Computed values

LiTlTcBr6 (P-31c) by r2SCAN+rVV10 -> hull distance 60 meV atom⁻¹, crystal binding energy relative to isolated atoms 3.08 eV atom⁻¹, mass density 4.74 g cm⁻³, DFT+SOC formation energy -0.885 eV atom⁻¹
BaAg2Br4 (I-42d) by r2SCAN+rVV10 -> hull distance 59 meV atom⁻¹, crystal binding energy relative to isolated atoms 3.36 eV atom⁻¹, mass density 5.22 g cm⁻³
RbNaMg2Sb2 (P4mm) by r2SCAN+rVV10 -> hull distance 28 meV atom⁻¹, crystal binding energy relative to isolated atoms 2.53 eV atom⁻¹, mass density 3.55 g cm⁻³, DFT+SOC formation energy -0.661 eV atom⁻¹
RhSbS3 (Pnma) by r2SCAN meta-GGA -> hull distance 12 meV atom⁻¹, crystal binding energy relative to isolated atoms 3.85 eV atom⁻¹, mass density 5.31 g cm⁻³, DFT+SOC formation energy -0.479 eV atom⁻¹
Rb2TlCeCl6 (P2_1/c) by r2SCAN+U -> hull distance 27 meV atom⁻¹, mass density 3.45 g cm⁻³
C17H9F4N (P-1) by r2SCAN+rVV10 -> hull distance 307 meV atom⁻¹, crystal binding energy relative to isolated atoms 5.42 eV atom⁻¹, mass density 1.67 g cm⁻³
Cs2WO4 (C2/m) by r2SCAN meta-GGA -> hull distance 0.0 meV atom⁻¹, crystal binding energy relative to isolated atoms 5.33 eV atom⁻¹, mass density 5.21 g cm⁻³, DFT+SOC formation energy -2.369 eV atom⁻¹
Li5Co3O8 (C2/m) by r2SCAN+U -> hull distance 11 meV atom⁻¹, mass density 4.46 g cm⁻³
KRhF6 (R-3m) by r2SCAN meta-GGA -> hull distance 0.0 meV atom⁻¹, crystal binding energy relative to isolated atoms 3.51 eV atom⁻¹, mass density 3.60 g cm⁻³
Nb3SIBr6 (P3m1) by r2SCAN+rVV10 -> hull distance 3 meV atom⁻¹, crystal binding energy relative to isolated atoms 4.20 eV atom⁻¹, mass density 5.33 g cm⁻³, DFT+SOC formation energy -1.128 eV atom⁻¹
Ba2ZrTcO6 (Fm-3m) by r2SCAN meta-GGA -> hull distance 0.0 meV atom⁻¹, crystal binding energy relative to isolated atoms 6.32 eV atom⁻¹, mass density 6.65 g cm⁻³
KCmSiS4 (P21) by r2SCAN+rVV10 -> hull distance 0.0 meV atom⁻¹, crystal binding energy relative to isolated atoms 4.78 eV atom⁻¹, mass density 4.26 g cm⁻³, total magnetization 0.00 μB per formula unit, DFT+SOC formation energy -1.595 eV atom⁻¹
C4H14MgN2O10P2 (P2_1) by r2SCAN+rVV10 -> hull distance 142 meV atom⁻¹, crystal binding energy relative to isolated atoms 4.46 eV atom⁻¹, mass density 1.99 g cm⁻³
ZnMoO4 (P-1) by r2SCAN meta-GGA -> hull distance 0.0 meV atom⁻¹, crystal binding energy relative to isolated atoms 5.06 eV atom⁻¹, mass density 4.34 g cm⁻³ [measured: density 4.34 g/cm³]
TlSnHF6 (P1) by r2SCAN meta-GGA -> hull distance 27 meV atom⁻¹, crystal binding energy relative to isolated atoms 3.75 eV atom⁻¹, mass density 5.11 g cm⁻³, DFT+SOC formation energy -2.285 eV atom⁻¹
Tl2UF6 (Immm) by r2SCAN+U -> hull distance 6 meV atom⁻¹, mass density 7.38 g cm⁻³
TlNF (P2_1/c) by r2SCAN+rVV10 -> hull distance 25 meV atom⁻¹, crystal binding energy relative to isolated atoms 3.93 eV atom⁻¹, mass density 6.13 g cm⁻³, DFT+SOC formation energy -1.193 eV atom⁻¹
silver jarosite (AgFe3(SO4)2(OH)6) by r2SCAN+U -> hull distance 0.0 meV atom⁻¹, mass density 3.67 g cm⁻³ [measured: density 3.62 g/cm³ (argentojarosite)]
NaBiTe2 (R-3m) by r2SCAN+rVV10 -> hull distance 0.0 meV atom⁻¹, crystal binding energy relative to isolated atoms 2.82 eV atom⁻¹, mass density 6.27 g cm⁻³, DFT+SOC formation energy -0.580 eV atom⁻¹
VHTeSe (R3m) by r2SCAN+rVV10 -> hull distance 113 meV atom⁻¹, crystal binding energy relative to isolated atoms 3.57 eV atom⁻¹, mass density 6.36 g cm⁻³, DFT+SOC formation energy -0.450 eV atom⁻¹
Pb6B10O21 (P-1) by r2SCAN meta-GGA -> hull distance 1 meV atom⁻¹, crystal binding energy relative to isolated atoms 5.96 eV atom⁻¹, mass density 6.09 g cm⁻³, DFT+SOC formation energy -2.163 eV atom⁻¹
CsTlTiO3 (Cmcm) by r2SCAN meta-GGA -> hull distance 2 meV atom⁻¹, crystal binding energy relative to isolated atoms 5.01 eV atom⁻¹, mass density 5.92 g cm⁻³, DFT+SOC formation energy -2.325 eV atom⁻¹
KTaSi3O9 (P-6c2) by r2SCAN meta-GGA -> hull distance 0.0 meV atom⁻¹, crystal binding energy relative to isolated atoms 6.47 eV atom⁻¹, mass density 3.80 g cm⁻³, DFT+SOC formation energy -3.014 eV atom⁻¹
K4Ce3PaS8 (R-3m) by r2SCAN+rVV10 -> hull distance 28 meV atom⁻¹, crystal binding energy relative to isolated atoms 5.04 eV atom⁻¹, mass density 4.02 g cm⁻³, DFT+SOC formation energy -2.027 eV atom⁻¹
Ba3Np2PuO9 (C2/m) by r2SCAN meta-GGA -> hull distance 30 meV atom⁻¹, crystal binding energy relative to isolated atoms 6.28 eV atom⁻¹, mass density 8.20 g cm⁻³, DFT+SOC formation energy -3.367 eV atom⁻¹
YHfCoAs2 (P6_3mc) by r2SCAN meta-GGA -> hull distance 41 meV atom⁻¹, crystal binding energy relative to isolated atoms 5.37 eV atom⁻¹, mass density 8.45 g cm⁻³, DFT+SOC formation energy -1.176 eV atom⁻¹
Cs2ScGaSe4 (Fddd) by r2SCAN+rVV10 -> hull distance 71 meV atom⁻¹, crystal binding energy relative to isolated atoms 3.91 eV atom⁻¹, mass density 4.12 g cm⁻³
CuC10N4H4S4Cl2 (P-1) by r2SCAN+rVV10 -> hull distance 293 meV atom⁻¹, crystal binding energy relative to isolated atoms 4.93 eV atom⁻¹, mass density 2.21 g cm⁻³
NaTl3Th2Se6 (C2/m) by r2SCAN+rVV10 -> hull distance 42 meV atom⁻¹, crystal binding energy relative to isolated atoms 4.44 eV atom⁻¹, mass density 7.16 g cm⁻³, DFT+SOC formation energy -1.309 eV atom⁻¹
PbMoCl6 (C2/c) by r2SCAN+U+rVV10 -> hull distance 1 meV atom⁻¹, mass density 4.18 g cm⁻³, DFT+SOC formation energy -1.143 eV atom⁻¹
KAgFe2Cl8 (P-3m1) by r2SCAN+U+rVV10 -> hull distance 62 meV atom⁻¹, mass density 2.44 g cm⁻³
NaAg(CN)2 (C2/c) by r2SCAN meta-GGA -> hull distance 230 meV atom⁻¹, crystal binding energy relative to isolated atoms 4.81 eV atom⁻¹, mass density 2.95 g cm⁻³